DFT results

RbBrF2 [R-3m, no. 166] by r2SCAN -> unit cell volume (hexagonal axes) 324.2 Å³, number of atoms in the cell 12
CsMnSbAs [I4/mmm] by r2SCAN -> volume of the unit cell 516.5 Å³, number of formula units Z 4
Be4TeS3 [Pm, no. 6] by rVV10 -> cell volume V (8 atoms) 145.3 Å³
HfZrVN3 [P3m1, no. 156] by SevenNet-l3i5 (machine-learned potential) -> unit cell volume (6 atoms) 65.41 Å³
MgAlInTiN4 [P3m1, no. 156] by PBEsol -> conventional cell volume (Z = 1) 96.09 Å³, volume per atom 12.01 Å³
Au3IrI6 [R-3, no. 148] by r²SCAN+D4 -> unit cell volume (hexagonal axes) 969.6 Å³, number of atoms in the cell 30, volume per atom 32.32 Å³
orthorhombic WO3 [Pbcn, no. 60] by r²SCAN+U -> volume of the unit cell 431.0 Å³, number of atoms in the cell 32
NaCdInS3 [Cm, no. 8] by HSE06 -> volume of the unit cell 318.3 Å³, number of formula units Z 2, volume per atom 26.52 Å³
LuPtGe [Pnma] by r2SCAN -> unit cell volume (Z = 4) 222.0 Å³
UW23N48 [C222, no. 21] by r²SCANh -> unit cell volume 3001 Å³, number of formula units Z 2
MgZnSSe [P3m1] by PBE+D3(BJ) -> unit cell volume 92.19 Å³, number of atoms in the cell 4
Hg3Zn3S5Se [P3m1, no. 156] by PBEsol -> volume of the unit cell (12 atoms) 272.4 Å³